crystal & space group & system & theory & remark & result \\
\hline
cubic AgPdSc$_2$ & Fm$\bar{3}$m, No. 225 & - & r2SCAN & - & density of states within about 0.2 eV of the Fermi level 0.731 states/eV per atom; mean Fermi velocity 5.204 10⁵ m/s; shear modulus (Hill average) 32.15 GPa; Young's modulus (Hill average) 87.53 GPa; elastic constant C11 139.0 GPa; elastic constant C12 88.36 GPa \\
hexagonal RbSi & P$\bar{6}$2m, No. 189 & - & DSH & - & calculated band gap 2.61 eV \\
monoclinic Ag$_4$P$_2$S$_7$ & C2/c, No. 15 & - & r2SCAN & - & field gradient Vzz (P) 2.78 ×10²¹ V/m²; field gradient's asymmetry (P) 0.33 \\
4H-SiC & P6$_3$mc, No. 186 & F on the C site next to Be on the Si site (FC–BeSi) & HSE06 & - & binding energy (positive if they attract) (Fermi level at the valence band's top) 2.97 eV; binding energy (positive if they attract) (Fermi level at mid-gap) 3.53 eV; binding energy (positive if they attract) (Fermi level at the conduction band's bottom) 2.28 eV; binding energy (positive if they attract) (between neutral defects) 5.97 eV \\
HgInAlTe2Se2 & P1 & - & HSE06 & - & calculated band gap 1.66 eV \\
KAgMn2Br6 & C2/c & - & r2SCAN+U+rVV10 & - & field gradient Vzz (K) -1.16 ×10²¹ V/m²; field gradient's asymmetry (K) 0.36; quadrupole coupling size (K) 1.70 MHz; highest NQR line (K) 0.865 MHz; field gradient Vzz (Ag) -9.37 ×10²¹ V/m²; field gradient's asymmetry (Ag) 0.15 \\
rhombohedral Nb$_4$Ti$_2$Ba$_7$O$_{21}$ & R$\bar{3}$m, No. 166 & - & r2SCAN & - & vibrational free energy (50 K) 58 meV/atom; vibrational free energy (100 K) 56 meV/atom; vibrational free energy (200 K) 45 meV/atom; vibrational free energy (298 K) 25 meV/atom; vibrational free energy (600 K) -73 meV/atom; vibrational free energy (1000 K) -259 meV/atom \\
orthorhombic Fe$_3$CeB$_2$ & Cmmm, No. 65 & - & r2SCAN & - & magnetisation 0.46 T; spin polarisation at Fermi level -53 % \\
crystalline Ti$_3$Zr/amorphous alumina & - & - & r2SCAN with HSE06 band edges & a learned potential made the glass; doubtful & hole barrier 4.844 eV \\
trigonal BiGeSbO$_6$ & P312, No. 149 & at a temperature of 600 K & r2SCAN & - & frequency below which heat is carried in 100 nm grains (50%) 98 cm-1; frequency below which heat is carried in 100 nm grains (90%) 434 cm-1 \\
orthorhombic CdSbAs & Pna2$_1$, No. 33 & (110) slab & r2SCAN & - & surface energy 0.35 J/m² \\
monoclinic Zn$_2$NiY$_2$ & C2/m, No. 12 & - & r2SCAN & - & states at the Fermi level per eV per atom of its element (Y 4d) 1.01; states at the Fermi level per eV per atom of its element (Ni 3d) 0.32; states at the Fermi level per eV per atom of its element (Zn 3d) 0.011 \\
titanium(0001) (P6$_3$/mmc) on SrZn$_2$As$_2$(10$\bar{1}$1) (P$\bar{3}$m1) & - & - & r2SCAN+rVV10 & this method failed a lab check: work of separation & work of separation 1.91 J/m² \\
monoclinic C$_{18}$H$_{10}$Br$_2$N$_2$O$_2$S & C2/c, No. 15 & - & r2SCAN+rVV10 & - & energy above hull 338 meV/atom; cohesive energy 5.26 eV/atom; density 2.03 g/cm³ \\
Ca5Sn2P6 & Pbam & at 600 K & r2SCAN & - & median free path (heat carriers) 8.3 nm; median speed (heat carriers) 2.6 km/s; median lifetime (heat carriers) 2.7 ps \\
trigonal AlBiTeO$_6$ & P$\bar{3}$1c, No. 163 & - & r2SCAN & - & nearest neighbours (Al–O) 1.91 Å; nearest neighbours (Te–O) 1.93 Å; nearest neighbours (Bi–O) 2.39 Å \\
Ba3BiSnO4 & P4mm & - & r2SCAN & - & net magnetic moment 0.00 μB per atom \\
tetragonal WGe$_2$ & I4/mmm, No. 139 & ε$_{biax}$ = +2% in the (001) plane & r2SCAN+rVV10 & - & volume 15.4 Å³ per atom \\
tetragonal AlGaMn & P4$_2$/mmc, No. 131 & - & HSE06 & doubtful & shear modulus (Hill average) 41.75 GPa; Young's modulus (Hill average) 101.8 GPa; elastic constant C11 146.3 GPa; elastic constant C12 -18.88 GPa; elastic constant C13 39.91 GPa; elastic constant C33 140.3 GPa \\
tetragonal In$_2$RhAu & P4/mmm, No. 123 & - & PBEsol & - & resistivity times mean free path, ρλ (in the basal plane) 9.375 10⁻¹⁶ Ω m²; resistivity times mean free path, ρλ (along c) 11.47 10⁻¹⁶ Ω m² \\
rhombohedral NpEuO$_4$ & R$\bar{3}$m, No. 166 & - & r2SCAN & - & magnetisation 1.19 T; spin polarisation at Fermi level 100 % \\
SrScP & P4/nmm & B substituting for P, 1 in 8 & PET-OMat-S (machine-learned potential) & - & substitution energy 3.01 eV \\
CBrF3 & P21/c & - & r2SCAN & - & electronic permittivity by r2SCAN 2.18 \\
monoclinic USr$_2$Tl$_3$Te$_6$ & C2/m, No. 12 & - & r2SCAN+rVV10 & - & mean Bader charge (Tl) 0.48 e; mean Bader charge (Sr) 1.46 e; mean Bader charge (U) 1.75 e; mean Bader charge (Te) -1.02 e \\